First-principles data

BaNi2Ge2O8 (P-1), double counting: following, kelvin: 600 by PBEsol+DMFT at 600 K → magnetic ions' share of the states at the poorer edge of the gap by DMFT, taken as 0 if there is no gap or a wide band sets it 47 %
MgZr2S3 (P-3m1) by r²SCAN → width of the hyperbolic range of photon energy 0.77 eV, chroma C* 9, lightness L* 73, redness a* 5, yellowness b* 7, least plasma energy over polarisations 1.41 eV